DFT results

With SevenNet-l3i5 (machine-learned potential), we obtain for SnPb$_{2}$S$_{3}$ (I4/mmm) a volume of the conventional unit cell of 316.5 Å³ and a number of atoms in the cell of 12.
Calculations on Cd$_{3}$MnS$_{3}$Se (P4/mmm) with PET-OMat-S (machine-learned potential) (remark: not the ground state) yield a volume of the conventional unit cell (8 atoms) of 166.2 Å³ and a volume per atom of 20.78 Å³.
With SevenNet-0 (machine-learned potential), we obtain for TaWRu$_{2}$Co$_{4}$ (P4mm) a volume of the conventional unit cell of 103.4 Å³ and a number of atoms in the cell of 8.
Calculations on LaRuIrAsP (C222$_{1}$) with DFT-HSE06 yield a conventional cell volume (Z = 4) of 367.3 Å³ and a volume per atom of 18.37 Å³.
Calculations on NiPtSi$_{4}$ (P2$_{1}$2$_{1}$2) with rMS-RPBEl yield a unit cell volume (Z = 2) of 176.4 Å³ and a volume per atom of 14.70 Å³.
Calculations on niobium tetratelluride (P4/mcc) with DFT-PBE yield a unit-cell volume (Z = 2) of 305.2 Å³.
Calculations on HfZr$_{2}$ (P$\bar{6}$2m) with DFT-PBEsol yield a unit-cell volume of 133.1 Å³ and a number of formula units Z of 2.
With DFT-PBEsol, we obtain for Cs$_{2}$KCl$_{3}$ (P$\bar{3}$m1) a cell volume V of 223.8 Å³ and a number of formula units Z of 1.
Calculations on sodium yttrium oxide (C2/c) with DFT-r2SCAN yield a unit-cell volume of 434.9 Å³, a number of formula units Z of 8 and a volume per atom of 13.59 Å³.
Calculations on Pb$_{4}$SSe$_{2}$Te (Cmme) with DFT-PBEsol yield a unit cell volume of 924.8 Å³ and a number of formula units Z of 4.
Calculations on Hf$_{5}$NbSi$_{4}$ (P4/m) with DFT-r2SCAN yield a volume of the conventional unit cell of 175.7 Å³ and a number of atoms in the cell of 10.
With GFN1-xTB (tight binding), we obtain for Zr$_{3}$NbSe$_{8}$ (P$\bar{6}$m2) (remark: doubtful: it relaxed to a cell whose proportions differ from the given one's by over 8%) a volume of the conventional unit cell of 269.1 Å³, a number of formula units Z of 1 and a volume per atom of 22.42 Å³.
With DFT-r2SCAN, we obtain for InCuTiCl$_{6}$ (P312) a unit cell volume (Z = 1) of 236.5 Å³.
Calculations on ordered ZnS$_{0.625}$Se$_{0.375}$ (P3m1) with DFT-r2SCAN yield a cell volume V (16 atoms) of 331.7 Å³.
Calculations on ScIn$_{2}$Al$_{3}$N$_{6}$ (P3m1) with DFT-r2SCAN yield a unit cell volume (12 atoms) of 153.5 Å³ and a volume per atom of 12.79 Å³.
With DFT-r2SCAN, we obtain for A-site-ordered perovskite YCu$_{3}$V$_{4}$O$_{12}$ a unit cell volume of 387.2 Å³ and a number of atoms in the cell of 40.
Calculations on RhCuAl$_{2}$ (P4/mmm) with DFT-PBEsol yield a volume of the conventional unit cell (Z = 1) of 52.19 Å³.
With MS2, we obtain for B2 PdAl (Pm-3m) a volume of the unit cell (2 atoms) of 28.38 Å³.
With DFT-PBE, we obtain for FeSbAsS (P4/nmm) a conventional cell volume of 161.9 Å³, a number of formula units Z of 2 and a volume per atom of 20.24 Å³.
Calculations on CaSn2Sb2 (P-3m1) with DFT-PBEsol yield a unit cell volume (Z = 1) of 154.5 Å³.
Calculations on W3ReMn8 (P3m1) with OFR2 yield a unit-cell volume (Z = 1) of 143.0 Å³.
Calculations on RuAg$_{7}$ (I4/mmm) with DFT-PBEsol yield a cell volume of 259.8 Å³ and a number of atoms in the cell of 16.
Calculations on GeBi$_{2}$S$_{2}$Te$_{2}$ (R3m) with DFT (LDA) yield a unit cell volume (hexagonal axes) of 562.3 Å³, a number of formula units Z of 3 and a volume per atom of 26.78 Å³.
With DFT-PBEsol, we obtain for Ag$_{2}$GaBSeS$_{3}$ (P1) a unit cell volume (8 atoms) of 151.1 Å³.
Calculations on Li$_{2}$SnS$_{2}$ (P$\bar{3}$m1) with DFT-r2SCAN yield a unit cell volume (5 atoms) of 97.95 Å³.
With DFT-r2SCAN, we obtain for Ac$_{2}$Hg$_{2}$TlGa$_{5}$ (P$\bar{4}$m2) a conventional cell volume of 237.4 Å³ and a number of formula units Z of 1.
Calculations on LaLu$_{3}$Ti$_{4}$O$_{14}$ (R32) with DFT-PBEsol yield a unit cell volume (hexagonal axes) of 778.1 Å³ and a number of atoms in the cell of 66.
Calculations on mercury(II) oxide (Pm$\bar{3}$n) with r2SCAN+D3(BJ)-ATM yield a cell volume of 259.1 Å³, a number of atoms in the cell of 12 and a volume per atom of 21.59 Å³.
Calculations on YIn2N3 (P-3m1) with DFT-PBEsol yield a unit cell volume (6 atoms) of 78.48 Å³ and a volume per atom of 13.08 Å³.
With BEEF-vdW, we obtain for Mg$_{4}$Au$_{2}$In (R$\bar{3}$m) a unit cell volume (hexagonal axes) of 450.7 Å³ and a number of atoms in the cell of 21.
With DFT-r2SCAN, we obtain for W$_{5}$Mo (Cmmm) a volume of the unit cell of 190.4 Å³ and a number of formula units Z of 2.
Calculations on Ge$_{3}$InO (Cmcm) with DFT-PBEsol yield a unit cell volume of 358.9 Å³ and a number of formula units Z of 4.